| formula | symmetry | functional | result |
|---|---|---|---|
| Li3O5V2 | P-1 | r2SCAN+U | unit cell volume 172.0 Å³; number of atoms in the cell 20 |
| Al2AsGa4N3P2 | R3 | SevenNet-l3i5 (machine-learned potential) | volume of the unit cell (hexagonal axes, 36 atoms) 574.6 Å³ |
| AlCsS2 | C2/c | r2SCAN meta-GGA | conventional cell volume (Z = 4) 500.1 Å³ |
| CaMn2O4 | Pbcm | PBE+U | unit cell volume (28 atoms) 320.6 Å³; volume per atom 11.45 Å³ |
| MgPb2S3 | P-3m1 | DFT-LDA | unit cell volume (6 atoms) 133.5 Å³ |
| NbO4Si | I41/amd | HSE06 hybrid DFT | unit cell volume (Z = 4) 254.4 Å³ |
| ClFeO | Pmmn | DFT (PBE) | volume of the conventional unit cell (6 atoms) 111.2 Å³ |
| CoMnNi4 | Pm | DFT (PBEsol) | cell volume 63.72 Å³; number of atoms in the cell 6 |